When C15 NbCo₂ (space group Fd3̄m) (+1% strain applied along the [111] axis) is calculated with PBEsol+DMFT, the electronic specific heat coefficient is 14.493 mJ/(mol K²). Experimentally, unstrained NbCo2 (MgCu2 type, Fd-3m) has a Sommerfeld coefficient of 18.9 mJ/(mol K²).